Computed values

[DFT-r2SCAN] CuAlO2 (R-3m): unit cell volume (hexagonal axes, Z = 3) = 110.7 Å³
[PET-MAD-S 1.6 (machine-learned potential)] Ag2MgSi2Sr (C2/m, No. 12): unit cell volume = 251.0 Å³, number of formula units Z = 2
[RPBE] hexagonal perovskite Ba5Nb4O15: unit cell volume (24 atoms) = 364.6 Å³
[DFT-PBEsol] ordered CdGe0.5Si0.5As2 (I-42m, No. 121): unit cell volume (16 atoms) = 391.7 Å³
[r2SCANh] BeSe2Zn (I-42d, No. 122): unit cell volume (16 atoms) = 316.8 Å³
[DFT-r2SCAN] Ge2MnNi3 (P6_3/mmc, No. 194): unit cell volume (Z = 2) = 148.6 Å³
[DFT-r2SCAN] HfMgO5Sr2 (Ima2, No. 46): unit cell volume = 526.0 Å³, number of formula units Z = 4
[DFT-PBEsol] CaMgO8S2 (R-3, No. 148): unit cell volume (hexagonal axes) = 399.3 Å³, number of formula units Z = 3
[vdW-DF2] Cu3Au-type Pt3Ti: unit cell volume (Z = 1) = 67.18 Å³, volume per atom = 16.80 Å³
[DFT-PBEsol] AgSiY (P-62m, No. 189): unit cell volume (9 atoms) = 173.6 Å³
[PET-MAD-S 1.6 (machine-learned potential)] wurtzite GaN (P63mc): unit cell volume = 45.48 Å³, number of atoms in the cell = 4
[DFT-PBE] Fe2HfSi2 (Pbcm, No. 57): unit cell volume = 262.4 Å³, number of atoms in the cell = 20, volume per atom = 13.12 Å³
[PET-OMAD-S (machine-learned potential)] IP2SrTa (Ima2, No. 46): unit cell volume = 520.1 Å³, number of formula units Z = 4
[r2SCAN+rVV10] Ba2BiInSe5 (Cmc2_1, No. 36): unit cell volume = 1096 Å³, number of atoms in the cell = 36, volume per atom = 30.45 Å³
[PET-MAD-S 1.6 (machine-learned potential)] Ag3Hg2In3Se2Te6 (P1, No. 1): unit cell volume = 524.9 Å³, number of atoms in the cell = 16
[DFT-PBEsol] CaZn5 (P6/mmm, No. 191): unit cell volume = 100.3 Å³, number of atoms in the cell = 6
[r2SCAN+rVV10] NiSe4Ta2Te (Cmcm, No. 63): unit cell volume = 738.6 Å³, number of atoms in the cell = 32
[DFT-PBEsol] Mo2N3W (P-6m2, No. 187): unit cell volume = 59.97 Å³, number of atoms in the cell = 6
[DFT-r2SCAN] Rb2S3Si (C2/m, No. 12): unit cell volume (Z = 4) = 721.0 Å³
[TM] LaRh (P2_1/m, No. 11): unit cell volume (4 atoms) = 92.62 Å³
[DFT-r2SCAN] CrZr4 (R-3m, No. 166): unit cell volume (hexagonal axes, 15 atoms) = 308.5 Å³
[DFT-PBEsol] LaPbSbO6 (P312): unit cell volume (Z = 1) = 133.3 Å³
[r2SCAN+rVV10] Ge(SO4)2 (C2/c): unit cell volume (44 atoms) = 564.5 Å³, volume per atom = 12.83 Å³
[rev-vdW-DF2] AgBaNaS4Sn (I-4, No. 82): unit cell volume (Z = 2) = 413.7 Å³
[Stillinger-Weber (force field)] ordered Hg0.5Zn0.5Se0.5Te0.5 (Pmm2, No. 25): unit cell volume (4 atoms) = 112.0 Å³
[DFT (LDA)] CaP2Zn2 (P-3m1, No. 164): unit cell volume (Z = 1) = 89.85 Å³
[DFT-PBEsol] Li2FeO2 (P-3m1): unit cell volume = 42.64 Å³, number of formula units Z = 1
[DFT-r2SCAN] FeNbV (Amm2, No. 38): unit cell volume = 344.4 Å³, number of atoms in the cell = 24
[DFT-PBEsol] ordered In0.4Al0.6As0.6Sb0.4 (R3m, No. 160): unit cell volume (hexagonal axes) = 818.1 Å³, number of atoms in the cell = 30
[r2SCAN+rVV10] InSbSe4 (P2/m, No. 10): unit cell volume (Z = 1) = 156.0 Å³, volume per atom = 26.00 Å³
[vdW-DF2] Cu2Si (Immm, No. 71) (remark: doubtful: it relaxed to a cell whose proportions differ from the given one's by over 8%): unit cell volume (Z = 2) = 83.76 Å³
[PET-OMat-S (machine-learned potential)] KCl (muriate of potash): unit cell volume (8 atoms) = 260.4 Å³, volume per atom = 32.55 Å³